According to r2SCAN meta-GGA, MgGe(BO3)2 (space group R-3) has a volume of the unit cell (hexagonal axes) of 261.0 Å³, a number of atoms in the cell of 30 and a volume per atom of 8.700 Å³.
At the HSE06 hybrid DFT level, SiGe (space group P3m1) shows a cell volume V of 213.7 Å³, a number of formula units Z of 5 and a volume per atom of 21.37 Å³.
At the r2SCAN meta-GGA level, Ba2Al(PO4)2(OH) (space group P2_1/m) shows a conventional cell volume of 369.0 Å³ and a number of atoms in the cell of 30.
At the HSE06 hybrid DFT level, α-MnAs (space group P63/mmc) shows a cell volume V of 74.68 Å³ and a number of formula units Z of 2.
At the SevenNet-l3i5 (machine-learned potential) level, TiTaAl4 (space group Amm2) shows a unit-cell volume (12 atoms) of 192.6 Å³.
According to PET-MAD-S 1.6 (machine-learned potential), Al3Au4Zn (space group P4/mmm) has a volume of the unit cell of 128.6 Å³ and a number of atoms in the cell of 8.
According to r²SCAN+rVV10, Sr2ZnInN (space group P21/m) has a unit cell volume (Z = 2) of 253.4 Å³.
According to r2SCAN meta-GGA, Zn3Al3Sb2AsSe3 (space group Cm) has a unit cell volume (Z = 2) of 600.5 Å³.
At the HSE06 hybrid DFT level, LiV3O8 (space group P2_1/m) shows a unit cell volume of 272.6 Å³ and a number of atoms in the cell of 24.
According to PBE+D3, MnNi (space group P4/mmm) has a volume of the conventional unit cell (2 atoms) of 22.58 Å³.
At the rev-vdW-DF2 level, CrFeCl4 (space group Cm) shows a unit cell volume (Z = 2) of 252.3 Å³.
According to DFT (PBEsol), full-Heusler Co2FeGe has a unit-cell volume of 180.5 Å³ and a number of atoms in the cell of 16.
At the r²SCAN+rVV10 level, ScS (space group P63/mmc) shows a volume of the unit cell of 140.9 Å³ and a number of atoms in the cell of 8.
According to EAM (force field), TiAg2 (space group P4/nmm) has a unit cell volume (Z = 2) of 105.0 Å³.
At the r²SCAN+rVV10 level, PtPS4 (space group P-1) shows a unit cell volume (Z = 2) of 288.4 Å³ and a volume per atom of 24.03 Å³.
According to r2SCAN meta-GGA, MgAgPdAu (space group Pmmm) has a volume of the conventional unit cell (4 atoms) of 65.49 Å³.
According to HSE06+D3, CuGaSnS4 (space group I-4) has a volume of the conventional unit cell (Z = 2) of 293.4 Å³.
At the r²SCAN+rVV10 level, Co(NH2)2 (space group Ibam) shows a unit cell volume (28 atoms) of 241.1 Å³ and a volume per atom of 8.610 Å³.
According to DFT-LDA, CoNiSi2 (space group Pmn2_1) has a unit cell volume of 90.96 Å³ and a number of atoms in the cell of 8.
At the rVV10 level, BaFe12O19 (space group P6_3/mmc) shows a unit cell volume of 641.9 Å³, a number of atoms in the cell of 64 and a volume per atom of 10.03 Å³.
At the r2SCAN meta-GGA level, Lu2W3O12 (space group Pbcn) shows a unit cell volume (68 atoms) of 1373 Å³.
At the SOGGA11 level, Lu2Rh5B4 (space group Fmmm) shows a volume of the conventional unit cell (Z = 4) of 592.8 Å³ and a volume per atom of 13.47 Å³.
According to MACE-MPA-0 (machine-learned potential), eta-AuSn4 (space group Ccce) has a unit-cell volume of 524.1 Å³ and a number of formula units Z of 4.
At the r2SCAN meta-GGA level, Ca2Al3 (space group Fdd2) shows a volume of the unit cell (Z = 8) of 978.8 Å³ and a volume per atom of 24.47 Å³.
At the r2SCAN meta-GGA level, SrCoNiAs2 (space group I-4m2) shows a unit-cell volume (Z = 2) of 182.8 Å³.
At the HSE06 hybrid DFT level, Ta3Mo3Sb2 (space group R32) shows a unit cell volume (hexagonal axes, 24 atoms) of 410.6 Å³.
At the MS2 level, ordered CdS0.5Te0.5 (space group P3m1) shows a unit cell volume of 236.3 Å³ and a number of atoms in the cell of 8.
At the r2SCAN meta-GGA level, TiW4C5 (space group P6_3/mmc) shows a conventional cell volume of 412.4 Å³ and a number of atoms in the cell of 40.
According to r²SCAN+rVV10, Li2RuH8 (space group Cm) has a unit cell volume of 174.9 Å³ and a number of atoms in the cell of 22.
At the r2SCAN meta-GGA level, Y6RhO12 (space group R-3) shows a cell volume (hexagonal axes) of 765.5 Å³ and a number of atoms in the cell of 57.
At the HSE06 hybrid DFT level, TiAgCl6 (space group P-1) (remark: doubtful: it relaxed to a cell whose proportions differ from the given one's by over 8%) shows a cell volume (Z = 1) of 235.0 Å³.
According to r2SCAN meta-GGA, CoSbAs (space group Cc) has a volume of the unit cell (24 atoms) of 424.3 Å³.